First-principles data

SrLaPd2P2 (space group P-3m1, no. 164); vdW-DF3-opt2; unit-cell volume (6 atoms) 128.0 Å³
ScRhBi (space group P-62m, no. 189); DFT-r2SCAN; unit-cell volume 181.8 Å³; number of formula units Z 3
Ga2GeO5 (space group Cmcm, no. 63); DFT-r2SCAN; unit-cell volume 344.4 Å³; number of atoms in the cell 32
Rb2KZnCl5 (space group I4/mcm, no. 140); r²SCAN+rVV10; unit-cell volume 1032 Å³; number of atoms in the cell 36
Y3Fe6Al2 (space group Im-3m, no. 229); DFT-r2SCAN; unit-cell volume 746.7 Å³; number of formula units Z 4
ZnAl2HfN4 (space group I-42m, no. 121); DFT-PBEsol; unit-cell volume 188.8 Å³; number of atoms in the cell 16
LiNi2Sn (space group Fm-3m); DFT-PBE; unit-cell volume 217.0 Å³; number of formula units Z 4
Li3NbO4 (space group I4/mmm, no. 139); optB88-vdW; unit-cell volume 146.1 Å³; number of atoms in the cell 16
HfSiSe4 (space group I41/a); DFT-PBEsol; unit-cell volume (Z = 4) 513.4 Å³
Ga5AlP3As3 (space group P3m1, no. 156); DFT-r2SCAN; unit-cell volume 258.3 Å³; number of formula units Z 1
GaZnInO4 (space group R3m, no. 160); DFT-PBEsol; unit-cell volume (hexagonal axes, 21 atoms) 245.1 Å³; volume per atom 11.67 Å³
Cu3GaS4 (space group I-42m); DFT-r2SCAN; unit-cell volume (Z = 2) 287.2 Å³